DFT results

r2SCAN+rVV10 predicts that MnCuSb (F-43m) has an energy of formation of -0.12 eV/atom.
r2SCAN+rVV10 gives SrAuO2 (P4/mmm, tetragonal) an energy of formation of -1.63 eV/atom.
r2SCAN+rVV10 gives RbBSe3 (P21/c, monoclinic) an energy of formation of -0.67 eV/atom.
r2SCAN predicts that Bi2TeO6 (Cmce) has an energy of formation of -1.25 eV/atom.
r2SCAN predicts that YRh3Se (Pm-3m, cubic) (no spin) has an energy of formation of -0.25 eV/atom.
r2SCAN gives LaHg4In4Pb8 (I4/m, tetragonal) an energy of formation of -0.06 eV/atom.
PBE gives TiMoC (I-4m2, tetragonal) an energy of formation of -0.45 eV/atom.
r2SCAN gives Ba3MnS5 (P63/m) an energy of formation of -1.85 eV/atom.